First-principles data

* In(TeO3)Br [P21/c]: r2SCAN and r2SCAN+rVV10 static dielectric constant κ 13.3
* Al1 N7 O2 Si5 Sr1 [P1, No. 1]: DFT-r2SCAN static dielectric constant κ 12.0
* NASICON-type RbHf2(PO4)3: DFT-r2SCAN static dielectric constant κ 8.8
* Mo1 Te4 W1 [Cmm2, No. 35]: r2SCAN and r2SCAN+rVV10 static dielectric constant κ 15.2
* ZnMoO4 (zinc molybdenum oxide) [I41/a, No. 88]: DFT-r2SCAN static dielectric constant κ 19.3 [expt.: ZnMoO4 (P-1): static permittivity = 8.67 (ceramic, microwave frequency)]
* CaBeF4 [I41/a], +3.6% shear strain between [110] and [001]: DFT-PBEsol static dielectric constant κ 7.7
* Ba2 F6 Mg1 [P-3m1, No. 164]: DFT-PBEsol static dielectric constant κ 14.5
* La2 O5 Se1 [Pc, No. 7]: DFT-r2SCAN static dielectric constant κ 15.3
* Ge2 Li1 O6 Sc1 [P21/c, No. 14]: DFT-r2SCAN static dielectric constant κ 10.2
* O4 Pt1 Zn2 [Cmmm, No. 65]: DFT-PBEsol (remark: doubtful) static dielectric constant κ 14.5
* Ga1 In1 La2 O6 [P21/c, No. 14]: DFT-r2SCAN static dielectric constant κ 24.1
* Cl1 Cs1 I3 K1 Pd1 [Pm, No. 6]: DFT-PBEsol (remark: doubtful) static dielectric constant κ 6.2